SrCeN2 [#166] was studied in GGA-PBEsol, where its unit cell volume (hexagonal axes, 12 atoms) equals 201.7 Å³.
ZrP2O7 [Pnnm] was studied in HSE, where its unit cell volume (Z = 2) equals 312.0 Å³.
Within revPBE+D3, antifluorite Li2Se is found to have a unit cell volume of 193.2 Å³, a number of atoms in the cell of 12 and a volume per atom of 16.10 Å³.
Within r²SCAN, Nb2VTe4 [C2/m] is found to have a unit cell volume (Z = 2) of 341.7 Å³ and a volume per atom of 24.41 Å³.